Calculated properties

La5Sn3S (P63/mcm) by r²SCAN => Curie point Tc 72 K, TMF 104 K, Curie–Weiss θ 104 K, bandwidth of spin-wave excitations 213 meV
triclinic BaSnVF₆ (No. 1) by r²SCAN+U => Curie point Tc 0.95 K, TMF 1.2 K, Curie–Weiss θ 1.2 K, bandwidth of spin-wave excitations 0.36 meV, spin-wave stiffness 1.1 meV Å², exchange stiffness parameter 0.01 pJ/m
triclinic Ba₂MgFe₂B₂P₄O₁₈ (No. 1) by r²SCAN+U => Curie point Tc 3.0 K, TMF 24 K, Curie–Weiss θ -25 K, bandwidth of spin-wave excitations 2.0 meV
orthorhombic CrAsTe (No. 29) by r²SCAN => Curie point Tc 472 K, TMF 618 K, Curie–Weiss θ 618 K, bandwidth of spin-wave excitations 156 meV, spin-wave stiffness 343 meV Å², exchange stiffness parameter 6.3 pJ/m
shandite Rh₃Sn₂S₂ by r²SCAN => Curie point Tc 44 K, TMF 52 K, Curie–Weiss θ 52 K, bandwidth of spin-wave excitations 225 meV
rhombohedral KTl₂V₃F₁₂ (No. 166) by r²SCAN+U => Curie point Tc 4.7 K, TMF 11 K, Curie–Weiss θ 11 K, bandwidth of spin-wave excitations 4.4 meV
cubic TiCrFeGa (No. 216) by r²SCAN => Curie point Tc 1550 K, TMF 1900 K, Curie–Weiss θ 1900 K, bandwidth of spin-wave excitations 423 meV, spin-wave stiffness 1100 meV Å², exchange stiffness parameter 25 pJ/m
CsEuFeO3 (Cmcm) by r²SCAN+U => Curie point Tc 95 K, TMF 363 K, Curie–Weiss θ -514 K